DFT results

Within DFT (r2SCAN), MgInAlSiO₆ in P2₁ is found to have a cell volume V of 180.4 Å³, a number of atoms in the cell of 20 and a volume per atom of 9.020 Å³.